{"formula": "ZrTa2N", "sg": "#129", "xc": "PBEsol + spin-orbit coupling", "Tc (μ* = 0.10) [K]": 1.7, "Tc (μ* = 0.16) [K]": 0.49}
{"formula": "Sr4Nb2O9", "sg": "#2", "xc": "r2SCAN shifted to the HSE06 gap", "refractive index n for 589 nm light polarised almost normal to the a–b plane": 2.05, "refractive index at 589 nm in a direction 29° from the a axis": 2.08, "refractive index n at 59° from [010] (λ = 589 nm)": 2.09}
{"formula": "Mn3Ni12Si", "sg": "#123", "xc": "r²SCAN", "smallest nickel–nickel separation d_min [Å]": 2.43, "shortest Ni–Si distance [Å]": 2.43, "shortest Mn–Ni distance [Å]": 2.50}
{"formula": "melt-quenched amorphous Zr–O (33.3 at.% Zr and 66.7 at.% O)", "case": "Ge substituting for Zr, site-averaged", "xc": "HSE06", "remark": "this method missed its lab check; a learned potential made the glass; only 3 of 6 sites gave a value", "vertical defect level above Ev, charge state +1 to 0 [eV]": 2.48, "vertical trap depth below the conduction band edge for q = +1 → 0 [eV]": 2.65}
{"formula": "Ba2Y(CO3)2F3", "sg": "#60", "xc": "r²SCAN", "E_form [eV atom⁻¹]": -3.05}
{"formula": "YCoSn", "sg": "#189", "xc": "r²SCAN", "magnetic moment per atom [μB/atom]": 0.00}
{"formula": "amorphous Ti1O1.22N0.52 on Si", "xc": "dielectric-dependent PBE0", "remark": "a learned potential made the glass; this method failed its lab check", "calculated insulator bandgap Eg [eV]": 3.087}
{"formula": "Sc2AgAl2", "sg": "P4/mbm", "xc": "r²SCAN", "smallest aluminum–aluminum separation d_min [Å]": 2.60, "shortest Ag–Al distance [Å]": 2.61, "shortest Sc–Al distance [Å]": 2.87}
{"formula": "RbCuMnS2", "sg": "I-4m2", "xc": "HSE06", "calculated band gap Eg [eV]": 3.00}
{"formula": "trigonal SrMg2As2(0001) covered by cubic gallium antimonide (111)A", "xc": "r2SCAN+rVV10", "work of interfacial separation [J m-2]": 0.95, "closest atomic contact across the interface [Å]": 2.71, "interface dipole [eV]": 0.95}
{"formula": "ferrous dithionate (FeS2O6)", "sg": "#2", "xc": "r2SCAN+U shifted to the HSE06 gap", "refractive index n (λ → ∞)": 1.68, "high-frequency relative permittivity": 2.82, "real refractive index (589 nm)": 1.70, "birefringence Δn at long wavelengths": 0.123, "589 nm birefringence": 0.140, "Abbe number": 37}
{"formula": "Sr3AuSi2", "sg": "#62", "xc": "r²SCAN", "shortest Au–Si distance [Å]": 2.58, "shortest Sr–Au distance [Å]": 3.17}